DFT results

formula & space group & case & method & zero-frequency refractive index n(0) from HSE06 bands in the IPA & static birefringence Δn (HSE06, IPA) \\
\hline
BiAlO3 & Cm & wavelength: 532 & HSE06 with independent particles, at long wavelengths & 2.20 & 0.147 \\